Calculated properties

| Compound | Symmetry | System | lab value | Functional | Remark | Result |
|---|---|---|---|---|---|---|
| P63/mcm Sc5Si3(0001) on Fm-3m PoO2(111) | - | - | - | r²SCAN+rVV10 | - | shortest distance across 1.90 Å |
| tetragonal Al28Si6P21 | P-4m2 | wavelength: 555, thickness: 200 | - | r2SCAN meta-GGA | - | least plasma energy over polarisations 0.00 eV; ratio of the second-greatest to the greatest of the three principal plasma energies 1; reflectance at 555 nm 32 %; plasmonic quality −ε1/ε2 at 555 nm 0.00; lightness L* 63; redness a* -3 |
| monoclinic Be2CoBr6 | C2/c | - | - | r²SCAN+U+rVV10 | - | energy above hull 34 meV/atom; density 3.91 g/cm³ |
| monoclinic Cs3CeY2Se6 | C2/m | - | - | r²SCAN+rVV10 | - | field gradient Vzz (Y) 1.48 ×10²¹ V/m²; field gradient's asymmetry (Y) 0.05 |
| cubic Laves phase LaAl2 | Fd-3m | - | bulk modulus 69 GPa | HSE06 hybrid DFT | - | bulk modulus 71 GPa |
| LaY3Ga2 | Pmc21 | - | - | r2SCAN meta-GGA | - | nearest neighbours (Y–Ga) 2.89 Å; nearest neighbours (La–Ga) 3.24 Å |
| Cu2ZnSnS4 | P-42c | - | - | r²SCAN+SOC | The undoped crystal's own electrons and holes change the coefficient by 10 μV/K or more up to 10¹⁸ per cm³ at 600 K and up to 10¹⁹ at 900 K, and the second set's often at heavier doping and lower temperature too. Those values, of which some even have their sign reversed, hang on the gap, and on giving electrons and holes the same relaxation time. r2SCAN usually makes a gap too narrow. HSE06 gives these bands a gap of 1.28 eV | undoped Seebeck coefficient with scattering by density of states (300 K) -742 μV/K; undoped Seebeck coefficient with scattering by density of states (600 K) -354 μV/K; undoped Seebeck coefficient with scattering by density of states (900 K) -225 μV/K |
| rhombohedral In6GaAlP8 | R3m | - | - | r2SCAN meta-GGA | - | lowest optical phonon at the zone centre (negative if imaginary) 30.22 cm⁻¹; mean lattice thermal conductivity at 300 K 30.06 W/(m K); lattice thermal conductivity across the c axis at 300 K 33.84 W/(m K); lattice thermal conductivity along the c axis at 300 K 22.51 W/(m K); mean lattice thermal conductivity at 300 K with a single isotope of each element 30.29 W/(m K) |